First-principles data

r²SCAN+U gives Cu3NiO5 [P-1] a density of 6.15 g/cm³, an energy above competing phases of 32 meV/atom and a states at Fermi level of 0.19 per eV per atom.
DFT-r2SCAN predicts that MgS2 [Pa-3, #205] has a density of 2.593 g/cm³, a mean distance to the nearest neighbour of 2.253 Å, a lattice constant a of 6.096 Å and a mean distance from the S site to its first shell of neighbours of 2.085 Å.
DFT-r2SCAN gives Sc8N7 [Fm-3m, #225] a density of 4.16 g/cm³, an energy above competing phases of 14 meV/atom, a cohesive energy of 6.41 eV/atom and a states at Fermi level of 0.18 per eV per atom.
DFT-r2SCAN predicts that Pd3Pt [I4/mmm] has a density of 14.2 g/cm³.
DFT-r2SCAN predicts that AgCuSn2S4 [Fmm2, #42] has a density of 4.89 g/cm³.
DFT-r2SCAN gives Mg3W5Ag2 [P4/mmm, #123] a density of 11.77 g/cm³, an energy above competing phases of 218 meV/atom, a cohesive energy of 4.94 eV/atom and a states at Fermi level of 0.51 per eV per atom.
DFT-r2SCAN predicts that Y3Pa3Ge2Si9 [Imm2] has a density of 6.78 g/cm³, an energy above competing phases of 42 meV/atom, a cohesive energy of 5.37 eV/atom and a states at Fermi level of 0.82 per eV per atom.
r²SCAN+U gives YTiO3 [P-1, #2] a density of 4.86 g/cm³ and an energy above competing phases of 102 meV/atom.
DFT-r2SCAN gives CaFeIn [P2/m, #10] a density of 5.09 g/cm³, an energy above competing phases of 64 meV/atom, a cohesive energy of 3.38 eV/atom and a states at Fermi level of 0.45 per eV per atom.
DFT-r2SCAN gives ScIr2Ga [Fm-3m, #225] (remark: doubtful) a density of 13.76 g/cm³.
r²SCAN+rVV10 predicts that amorphous Bi59Nb41 oxide (remark: a learned potential made the glass) has a density of 6.98 g/cm³.
r²SCAN+rVV10 gives Nb3Te4Se2 [P3m1, #156] a density of 6.55 g/cm³.
r²SCAN+U gives Ag3CuO2 [R-3m, #166] a density of 7.00 g/cm³ and an energy above competing phases of 76 meV/atom.
DFT-r2SCAN gives InGe3N5 [P21] a density of 5.77 g/cm³, an energy above competing phases of 130 meV/atom and a cohesive energy of 4.24 eV/atom.
DFT-r2SCAN gives hafnium-copper glass (58 at.% Hf and 42 at.% Cu) (remark: a learned potential made the glass) a density of 12.2 g/cm³.
r²SCAN+U gives YMo2F11 [Ibam, #72] a density of 4.20 g/cm³.
r²SCAN+rVV10 predicts that amorphous Al32Hf31Si26Sc11 oxide (remark: a learned potential made the glass) has a density of 5.095 g/cm³, a Young's modulus of 116.738 GPa, a mean coordination of the cations of 5.046, a mean bond length of 1.924 Å and a formation energy of -3.352 eV/atom.
DFT-r2SCAN gives Nb8Tl [I4/mmm, #139] a density of 9.413 g/cm³, a mean distance to the nearest neighbour of 2.836 Å, a lattice constant a of 9.914 Å, a lattice constant c of 3.402 Å and a mean distance from the Tl site to its 8 nearest neighbours of 2.949 Å.
DFT-r2SCAN predicts that SnO2 (tin dioxide) [Pnma, #62] has a density of 6.34 g/cm³, an energy above competing phases of 100 meV/atom and a cohesive energy of 4.75 eV/atom. Experiment gives SnO2 (tetragonal, P42/mnm) a density of 6950 kg/m³ (293 K) and a cohesive energy of 1370 kJ/mol (atomization energy at 0 K).
DFT-r2SCAN predicts that La5Si2Te [I4/mcm] has a density of 6.04 g/cm³.
DFT-PBEsol gives Nb4VCo3N [R-3m, #166] a density of 8.71 g/cm³, an energy above competing phases of 32 meV/atom and a states at Fermi level of 1.01 per eV per atom.
DFT-r2SCAN predicts that PtGe2 (platinum digermanide) [Fm-3m, #225] has a density of 10.38 g/cm³, an energy above competing phases of 67 meV/atom, a cohesive energy of 4.75 eV/atom and a states at Fermi level of 0.37 per eV per atom.
r²SCAN+rVV10 predicts that wurtzite indium phosphide has a density of 4.75 g/cm³, an energy above competing phases of -247 meV/atom and a cohesive energy of 3.44 eV/atom. Measurements on InP (cubic, F-43m) find a density of 4.81 g/cm³ (300 K). Measurements on InP (zincblende, F-43m) find a cohesive energy of 3.36 eV per atom.
DFT-r2SCAN gives PrAg2Al3 [P6/mmm, #191] a density of 6.23 g/cm³, an energy above competing phases of -12 meV/atom and a states at Fermi level of 0.26 per eV per atom.
r²SCAN+rVV10 gives Pb3TiO5 [Pmm2] a density of 8.68 g/cm³, an energy above competing phases of 14 meV/atom and a cohesive energy of 5.16 eV/atom.
DFT-r2SCAN gives Cs2NaInBr2Cl4 [I4/mmm, #139] a density of 3.731 g/cm³, a mean distance to the nearest neighbour of 2.832 Å, a lattice constant a of 7.512 Å, a lattice constant c of 11.12 Å, a mean distance from Cl to its 2 nearest neighbours of 2.656 Å and a mean distance from Br to its 2 nearest neighbours of 2.781 Å.
r²SCAN+rVV10 gives amorphous Y-Hf-Si-O (cation ratio Y:Hf:Si = 34:33:33) (remark: a learned potential made the glass) a density of 5.624 g/cm³, a Young's modulus of 104.224 GPa, a mean coordination of the cations of 5.557, a mean bond length of 2.071 Å and a formation energy of -3.517 eV/atom.
a learned potential predicts that amorphous germanium-arsenic-antimony-tellurium-selenium (6 at.% Ge, 28 at.% As, 11 at.% Sb, 11.6 at.% Te and 43.5 at.% Se) has a density of 4.672 g/cm³, a number density of 32.056 atoms/nm³ and a mean coordination of 2.565.
r²SCAN+rVV10 gives amorphous Si-Mg-Al-O (cation ratio Si:Mg:Al = 41:31:28) (remark: a learned potential made the glass) a density of 2.75 g/cm³.
DFT-r2SCAN gives CuSc2O3(TeO3) [P21/c] a density of 5.01 g/cm³, an energy above competing phases of 77 meV/atom and a cohesive energy of 5.48 eV/atom.
DFT-r2SCAN predicts that MgAg7 [Fm-3m, #225] has a density of 9.31 g/cm³, an energy above competing phases of 14 meV/atom, a cohesive energy of 2.78 eV/atom and a states at Fermi level of 0.30 per eV per atom.
DFT-PBEsol gives La2Zn5In [Amm2, #38] a density of 7.29 g/cm³, an energy above competing phases of 18 meV/atom and a states at Fermi level of 0.44 per eV per atom.